First-principles data

Formula; Case; Method; Interlayer binding energy Eb of the two sheets [J/m^2]
ordered In0.5Ga0.5Se; two-dimensional crystal, 180°-twisted bilayer with Se in the hollow position; rev-vdW-DF2; 0.247
SnAt2; sheet, two layers, parallel, At over At; DFT-LDA; 0.075
SrH2S2; sheet, two layers, parallel, H over S; DFT-LDA; 0.232